r²SCAN+U gives triclinic Cr1 F6 Pb2 (space group No. 2) a conventional cell volume (9 atoms) of 131.0 Å³.
r²SCAN+rVV10 gives ZnGaAsTe (space group P-3m1) a conventional cell volume (8 atoms) of 205.7 Å³.
HSE gives Au17GaAl18S36 (space group Amm2) a conventional cell volume (Z = 2) of 2807 Å³.
r²SCAN predicts that ScNaS2O8 (space group C2/m) has a conventional cell volume (Z = 2) of 310.3 Å³.
GGA-PBEsol predicts that tetragonal O4 Pr2 Zn1 (space group No. 139) has a conventional cell volume of 185.7 Å³ and a number of formula units Z of 2.
r²SCAN gives Sc2SeS (space group P4/mmm) a conventional cell volume of 76.16 Å³, a number of formula units Z of 1 and a volume per atom of 19.04 Å³.
r²SCAN+U predicts that tetragonal Cu1 F6 Sr2 (space group No. 139) has a conventional cell volume of 241.4 Å³ and a number of formula units Z of 2.
r²SCAN+D3(BJ) predicts that hexagonal Mo1 S4 W1 (space group No. 187) has a conventional cell volume of 107.5 Å³ and a number of formula units Z of 1.
r²SCAN+rVV10 predicts that triclinic C17H14FeO3 (space group No. 2) has a conventional cell volume (70 atoms) of 667.1 Å³.
GFN1-xTB (tight binding) predicts that orthorhombic Al1 As7 B6 (space group No. 42) has a conventional cell volume of 998.7 Å³, a number of formula units Z of 4 and a volume per atom of 17.83 Å³.
GGA-PBE gives cubic double perovskite ScPb2TaO6 a conventional cell volume of 550.4 Å³, a number of formula units Z of 4 and a volume per atom of 13.76 Å³.
rev-vdW-DF2 gives trigonal O2 Pb1 (space group No. 164) a conventional cell volume (Z = 1) of 44.85 Å³ and a volume per atom of 14.95 Å³.
PET-OMAD-S (machine-learned potential) predicts that orthorhombic Be1 Hf1 (space group No. 65) has a conventional cell volume (Z = 2) of 59.18 Å³ and a volume per atom of 14.80 Å³.
B3LYP predicts that hexagonal C1 Cr2 Ga1 (space group No. 194) has a conventional cell volume of 100.2 Å³ and a number of atoms in the cell of 8.
r²SCAN+rVV10 predicts that monoclinic Al1 K3 Sc2 Se6 (space group No. 12) has a conventional cell volume (24 atoms) of 601.0 Å³.
r²SCAN+rVV10 gives tetragonal Mg1 N2 Sr2 (space group No. 139) a conventional cell volume of 199.3 Å³ and a number of atoms in the cell of 10.
MACE-MPA-0 (machine-learned potential) gives orthorhombic Ga1 O4 Ta1 (space group No. 30) a conventional cell volume of 132.1 Å³ and a number of formula units Z of 2.
GGA-PBEsol gives rhombohedral Cu1 In1 O3 (space group No. 160) a conventional cell volume (hexagonal axes) of 168.9 Å³ and a number of formula units Z of 3.
optB88-vdW predicts that hexagonal Ga2 Pt3 Sr1 (space group No. 191) has a conventional cell volume (6 atoms) of 113.0 Å³ and a volume per atom of 18.84 Å³.
r²SCAN+D3(BJ)-ATM predicts that orthorhombic Ag1 Al2 Ga1 Ir2 Ti3 (space group No. 38) has a conventional cell volume of 275.3 Å³, a number of atoms in the cell of 18 and a volume per atom of 15.30 Å³.
HISS gives tetragonal Cd1 N2 Si1 (space group No. 119) a conventional cell volume (Z = 2) of 152.7 Å³.
GGA-PBE predicts that monoclinic Cs2 H4 Li1 Na1 O4 (space group No. 8) has a conventional cell volume of 421.9 Å³, a number of atoms in the cell of 24 and a volume per atom of 17.58 Å³.
r²SCAN gives Th2NiRu (space group P21/m) a conventional cell volume (Z = 2) of 176.7 Å³.
r²SCAN gives orthorhombic Al1 Cu2 Pd1 Pt2 Ti3 (space group No. 38) a conventional cell volume (18 atoms) of 263.2 Å³.